DFT results

r2SCAN and r2SCAN+rVV10 run on triclinic Ba2LaGaSe5 [P-1] finished: static permittivity = 12.5
r2SCAN and r2SCAN+rVV10 run on Cu3TaTe4 [P-43m] finished: static permittivity = 9.2
DFT (PBEsol) run on cubic ordered Cd2Sn0.5Si0.5O4 [F-43m] (remark: doubtful) finished: static permittivity = 13.1
DFT-LDA run on tetragonal AlP (aluminum monophosphide) [P4_2/mnm] finished: static permittivity = 10.4; vs measured: AlP (zincblende, F-43m): static permittivity = 9.8 (298 K)
r2SCAN meta-GGA run on monoclinic Pb2MoO5 (lead oxymolybdate) [C2/m] finished: static permittivity = 20.1
r2SCAN meta-GGA run on orthorhombic CaMgZn2O4 [Cmc2_1] finished: static permittivity = 7.8
DFT (PBEsol) run on tetragonal MgAs2 [I4_122] (remark: doubtful) finished: static permittivity = 16.2
DFT (PBEsol) run on tetragonal ordered Mg0.2Zn0.8S0.2Te0.8 [I-4] finished: static permittivity = 10.7